DFT results

CaMn5P3 (Cmcm) by r2SCAN meta-GGA => distance to the convex hull 89 meV/atom, cohesive energy (E<sub>coh</sub>) 3.80 eV per atom, DOS(E<sub>F</sub>) 0.44 per eV per atom, unrenormalised electronic heat capacity coefficient 9.27 mJ/(mol K²), ρ 4.93 g/cm3
Pt6ZnIn (P4/mmm) by r2SCAN meta-GGA => distance to the convex hull 6 meV/atom, cohesive energy (E<sub>coh</sub>) 5.14 eV per atom, DOS(E<sub>F</sub>) 0.80 per eV per atom, unrenormalised electronic heat capacity coefficient 15.12 mJ/(mol K²), ρ 18.12 g/cm3, formation energy with SOC -0.365 eV per atom
monoclinic Sc<sub>2</sub>Mn<sub>4</sub>Al<sub>3</sub>C<sub>3</sub> (#15) by r2SCAN meta-GGA => distance to the convex hull 11 meV/atom, cohesive energy (E<sub>coh</sub>) 4.95 eV per atom, DOS(E<sub>F</sub>) 0.37 per eV per atom, unrenormalised electronic heat capacity coefficient 10.4 mJ/(mol K²), ρ 4.72 g/cm3
Pd7Sb (Fm-3m) by r2SCAN meta-GGA => distance to the convex hull 11 meV/atom, cohesive energy (E<sub>coh</sub>) 4.14 eV per atom, DOS(E<sub>F</sub>) 1.22 per eV per atom, unrenormalised electronic heat capacity coefficient 23.04 mJ/(mol K²), ρ 11.59 g/cm3, formation energy with SOC -0.227 eV per atom
tetragonal Ti<sub>4</sub>FeSi (#124) by r2SCAN meta-GGA => distance to the convex hull 98 meV/atom, cohesive energy (E<sub>coh</sub>) 5.01 eV per atom, DOS(E<sub>F</sub>) 0.65 per eV per atom, unrenormalised electronic heat capacity coefficient 9.24 mJ/(mol K²), ρ 4.95 g/cm3
cubic NiRhZnSn (#216) by r2SCAN meta-GGA => distance to the convex hull 95 meV/atom, cohesive energy (E<sub>coh</sub>) 4.00 eV per atom, DOS(E<sub>F</sub>) 0.60 per eV per atom, unrenormalised electronic heat capacity coefficient 5.72 mJ/(mol K²), ρ 10.01 g/cm3, formation energy with SOC -0.290 eV per atom
rhombohedral BaSr<sub>3</sub>Zn<sub>3</sub> (#166) by r2SCAN meta-GGA => distance to the convex hull 66 meV/atom, cohesive energy (E<sub>coh</sub>) 1.80 eV per atom, DOS(E<sub>F</sub>) 0.86 per eV per atom, unrenormalised electronic heat capacity coefficient 14.28 mJ/(mol K²), ρ 3.50 g/cm3
cubic Ag<sub>6</sub>Cu<sub>6</sub>Sb<sub>4</sub>TeSe<sub>12</sub> (#217) by r2SCAN+rVV10 => distance to the convex hull 93 meV/atom, cohesive energy (E<sub>coh</sub>) 3.21 eV per atom, DOS(E<sub>F</sub>) 0.82 per eV per atom, unrenormalised electronic heat capacity coefficient 56.3 mJ/(mol K²), ρ 5.94 g/cm3, formation energy with SOC -0.102 eV per atom
Ni2Pd5Au5 (C2/m) by r2SCAN meta-GGA => distance to the convex hull 56 meV/atom, cohesive energy (E<sub>coh</sub>) 3.95 eV per atom, DOS(E<sub>F</sub>) 0.63 per eV per atom, unrenormalised electronic heat capacity coefficient 17.9 mJ/(mol K²), ρ 14.68 g/cm3, formation energy with SOC -0.047 eV per atom
trigonal ScZr<sub>3</sub>C<sub>2</sub>Te<sub>2</sub> (#156) by r2SCAN meta-GGA => distance to the convex hull 95 meV/atom, cohesive energy (E<sub>coh</sub>) 6.15 eV per atom, DOS(E<sub>F</sub>) 0.35 per eV per atom, unrenormalised electronic heat capacity coefficient 6.64 mJ/(mol K²), ρ 6.82 g/cm3, formation energy with SOC -1.036 eV per atom
monoclinic Sm<sub>2</sub>AlGe<sub>6</sub> (#12) by r2SCAN meta-GGA => distance to the convex hull 29 meV/atom, DOS(E<sub>F</sub>) 0.24 per eV per atom, unrenormalised electronic heat capacity coefficient 5.13 mJ/(mol K²), ρ 6.80 g/cm3
orthorhombic ZrCu (#62) by r2SCAN meta-GGA => distance to the convex hull 15 meV/atom, cohesive energy (E<sub>coh</sub>) 4.94 eV per atom, DOS(E<sub>F</sub>) 0.60 per eV per atom, unrenormalised electronic heat capacity coefficient 2.82 mJ/(mol K²), ρ 7.39 g/cm3; vs experimental value: ZrCu (amorphous): density = 7.3 g/cm³
TbH3 (Fm-3m) by r2SCAN meta-GGA => distance to the convex hull 75 meV/atom, DOS(E<sub>F</sub>) 0.06 per eV per atom, unrenormalised electronic heat capacity coefficient 0.56 mJ/(mol K²), ρ 7.75 g/cm3; vs experimental value: TbH3 (hexagonal, P-3c1): density = 6.81 g/cm³
monoclinic Ho<sub>2</sub>ScIn<sub>3</sub>Te<sub>6</sub> (#12) by r2SCAN+rVV10 (remark: 4f levels left out) => distance to the convex hull 25 meV/atom, DOS(E<sub>F</sub>) 0.05 per eV per atom, unrenormalised electronic heat capacity coefficient 1.4 mJ/(mol K²), ρ 6.43 g/cm3, formation energy with SOC -1.063 eV per atom
hexagonal SrZrAs<sub>2</sub> (#194) by r2SCAN+rVV10 => distance to the convex hull 24 meV/atom, cohesive energy (E<sub>coh</sub>) 4.88 eV per atom, DOS(E<sub>F</sub>) 0.15 per eV per atom, unrenormalised electronic heat capacity coefficient 1.48 mJ/(mol K²), ρ 5.53 g/cm3
orthorhombic NbVP (#62) by r2SCAN meta-GGA => distance to the convex hull 0.0 meV/atom, cohesive energy (E<sub>coh</sub>) 5.82 eV per atom, DOS(E<sub>F</sub>) 0.60 per eV per atom, unrenormalised electronic heat capacity coefficient 4.26 mJ/(mol K²), ρ 6.94 g/cm3
orthorhombic ScAg<sub>6</sub>Zn<sub>5</sub> (#65) by r2SCAN meta-GGA => distance to the convex hull 70 meV/atom, cohesive energy (E<sub>coh</sub>) 2.45 eV per atom, DOS(E<sub>F</sub>) 0.31 per eV per atom, unrenormalised electronic heat capacity coefficient 8.8 mJ/(mol K²), ρ 8.70 g/cm3
monoclinic NiMnSe<sub>4</sub> (#10) by r2SCAN+rVV10 => distance to the convex hull 35 meV/atom, cohesive energy (E<sub>coh</sub>) 3.68 eV per atom, DOS(E<sub>F</sub>) 0.31 per eV per atom, unrenormalised electronic heat capacity coefficient 4.32 mJ/(mol K²), ρ 6.08 g/cm3
tetragonal CoAl<sub>2</sub> (#123) by r2SCAN meta-GGA => distance to the convex hull 79 meV/atom, cohesive energy (E<sub>coh</sub>) 4.33 eV per atom, DOS(E<sub>F</sub>) 0.45 per eV per atom, unrenormalised electronic heat capacity coefficient 3.15 mJ/(mol K²), ρ 4.27 g/cm3
Zr5Al3S (P63/mcm) by r2SCAN meta-GGA => distance to the convex hull 19 meV/atom, cohesive energy (E<sub>coh</sub>) 5.48 eV per atom, DOS(E<sub>F</sub>) 0.57 per eV per atom, unrenormalised electronic heat capacity coefficient 12.06 mJ/(mol K²), ρ 5.30 g/cm3
tetragonal V<sub>5</sub>Ni<sub>4</sub>Pd (#123) by r2SCAN meta-GGA => distance to the convex hull 51 meV/atom, cohesive energy (E<sub>coh</sub>) 4.77 eV per atom, DOS(E<sub>F</sub>) 0.81 per eV per atom, unrenormalised electronic heat capacity coefficient 19.2 mJ/(mol K²), ρ 8.12 g/cm3
LaCo2Ga (R-3m) by r2SCAN meta-GGA => distance to the convex hull 99 meV/atom, cohesive energy (E<sub>coh</sub>) 4.30 eV per atom, DOS(E<sub>F</sub>) 0.46 per eV per atom, unrenormalised electronic heat capacity coefficient 4.36 mJ/(mol K²), ρ 6.92 g/cm3
PdAgZn4 (Cmmm) by r2SCAN meta-GGA => distance to the convex hull 49 meV/atom, cohesive energy (E<sub>coh</sub>) 2.36 eV per atom, DOS(E<sub>F</sub>) 0.23 per eV per atom, unrenormalised electronic heat capacity coefficient 3.24 mJ/(mol K²), ρ 9.13 g/cm3
CuAu2Zn6 (C2/m) by r2SCAN meta-GGA => distance to the convex hull 39 meV/atom, cohesive energy (E<sub>coh</sub>) 2.31 eV per atom, DOS(E<sub>F</sub>) 0.22 per eV per atom, unrenormalised electronic heat capacity coefficient 4.59 mJ/(mol K²), ρ 10.9 g/cm3, formation energy with SOC -0.146 eV per atom